First-principles data

1. K₂ZrGe₂O₇ (C2/c): HSE06 calculated least direct gap 5.95 eV, density 4.03 g/cm³, energy above competing phases -44 meV/atom
2. KCu₂Br₂Cl (Cmcm): HSE06 calculated least direct gap 3.54 eV, calculated band gap with spin-orbit coupling 3.52 eV
3. Pr₂ZnGeO₆ (R3̄): r2SCAN (remark: 4f levels left out) calculated least direct gap 4.18 eV
4. MnBO₃ (C2/c): HSE06 calculated least direct gap 2.81 eV, density 4.16 g/cm³, energy above competing phases 9 meV/atom
5. cubic K₃Sb: r²SCANh calculated least direct gap 1.71 eV, density 2.64 g/cm³; vs experiment: band gap = 1.4 eV (cubic, p-type photocathode), density = 2.59 g/cm³ (cubic, BiF3 type, X-ray density)
6. Rb₃HgMn₂Br₉ (rubidium mercury manganese bromide) (P3̄m1): HSE06 calculated least direct gap 1.95 eV, calculated band gap with spin-orbit coupling 1.85 eV
7. CdZn₂TeSe₂ (Cc): HSE06 calculated least direct gap 2.03 eV
8. La₂GeTe₄ (C2/m): HSE06 calculated least direct gap 1.59 eV
9. ordered Mg₀.₂₅Hg₀.₅Cd₀.₂₅S (I4̄2m): HSE06 calculated least direct gap 1.73 eV
10. C₄H₁₂N₁₄O₂ (P2₁/c): HSE06 calculated least direct gap 4.62 eV, calculated band gap with spin-orbit coupling 4.44 eV
11. Ga₄SnSb₂Se (I4̄2m): r2SCAN calculated least direct gap 0.27 eV
12. Ba₂Pb(OH)₆ (R3̄): HSE06 calculated least direct gap 4.50 eV, calculated band gap with spin-orbit coupling 3.72 eV, calculated least direct gap with spin-orbit coupling 4.23 eV
13. Ca₂ScGaSe₅ (calcium scandium gallium selenide) (Cmc2₁): HSE06 calculated least direct gap 2.35 eV, calculated band gap with spin-orbit coupling 2.15 eV
14. LiSr₂Co₂N₃ (lithium strontium cobalt nitride) (C2/c): HSE06 calculated least direct gap 2.01 eV
15. ordered K₀.₅Na₀.₅PbBr₃ (R3): HSE06 calculated least direct gap 3.54 eV, calculated band gap with spin-orbit coupling 2.43 eV, calculated least direct gap with spin-orbit coupling 2.45 eV
16. BaPb3O4 (P-62c): HSE06 calculated least direct gap 2.95 eV, calculated band gap with spin-orbit coupling 2.88 eV, density 8.03 g/cm³, energy above competing phases -1 meV/atom
17. TlAgHfS₃ (thallium silver hafnium sulfide) (P2₁/m): HSE06 calculated least direct gap 2.03 eV, calculated band gap with spin-orbit coupling 1.93 eV, calculated least direct gap with spin-orbit coupling 2.02 eV
18. Sr2GeS4 (Pnma): HSE06 calculated least direct gap 3.73 eV, calculated band gap with spin-orbit coupling 3.73 eV
19. C₁₃H₁₀N₂O₃ (P1̄): HSE06 calculated least direct gap 2.86 eV, calculated band gap with spin-orbit coupling 2.76 eV
20. Rb3LaTb2Se6 (C2/m): HSE06 (remark: 4f levels left out) calculated least direct gap 3.20 eV
21. kesterite-type Cu₂ZnGeTe₄: HSE06 calculated least direct gap 0.76 eV, calculated band gap with spin-orbit coupling 0.33 eV, calculated least direct gap with spin-orbit coupling 0.51 eV
22. UO₂(OH)₂ (Pbca): HSE06 calculated least direct gap 4.74 eV
23. C20H34N2NiO10 (P-1): r²SCAN+rVV10 calculated least direct gap 2.41 eV
24. SrCaCdF₆ (strontium calcium cadmium fluoride) (Imm2): HSE06 calculated least direct gap 7.17 eV, calculated band gap with spin-orbit coupling 7.07 eV
25. In₂Si₂O₅ (Fm3̄m): HSE06 calculated least direct gap 2.53 eV, calculated band gap with spin-orbit coupling 2.52 eV
26. VF₃ (vanadium fluoride) (C2/c): HSE06 calculated least direct gap 3.22 eV
27. ZnSnF₆ (zinc tin fluoride) (R3̄): r²SCAN+U calculated least direct gap 4.65 eV
28. Tl₄SnS₃ (thallium tin sulfide) (Cc): r²SCAN+rVV10 calculated least direct gap 1.05 eV
29. Na₂LiLaBr₆ (sodium lithium lanthanum bromide) (R3): r²SCAN+rVV10 calculated least direct gap 4.46 eV
30. BaSnS₃ (barium tin sulfide) (Pnma): HSE06 calculated least direct gap 1.94 eV, calculated band gap with spin-orbit coupling 1.68 eV, calculated least direct gap with spin-orbit coupling 1.91 eV
31. rutile PbO₂: r²SCAN0 calculated least direct gap 1.43 eV
32. Re₃Se₄Cl (P1̄): HSE06 calculated least direct gap 1.91 eV